Calculated properties

At the PBE level, LaBiAl₂O₆ (space group I4̄2m, No. 121) shows a volume of the conventional unit cell of 222.4 Å³, a number of formula units Z of 2 and a volume per atom of 11.12 Å³. According to PBEsol, Pt₄Rh₆LiAu (space group I4/mmm, No. 139) has a unit cell volume of 340.0 Å³ and a number of formula units Z of 2. According to r2SCAN+D4, LiBiO₂(OH)₂ (space group P1, No. 1) has a conventional cell volume of 165.9 Å³ and a number of atoms in the cell of 16. At the PBE level, YMnO₃ (space group R3̄c, No. 167) shows a cell volume V (hexagonal axes) of 341.2 Å³ and a number of atoms in the cell of 30. At the HSE06 level, trigonal K₂SiH₆ shows a volume of the unit cell of 113.5 Å³, a number of formula units Z of 1 and a volume per atom of 12.61 Å³. At the r2SCAN+rVV10 level, LaI4 (space group P-1) shows a cell volume V (10 atoms) of 431.9 Å³. At the r2SCAN level, InGaV2O8 (space group P2) shows a cell volume of 124.4 Å³ and a number of formula units Z of 1. According to AM05, Nb2AlC (space group R-3m) has a unit cell volume (hexagonal axes, Z = 3) of 175.7 Å³ and a volume per atom of 14.64 Å³.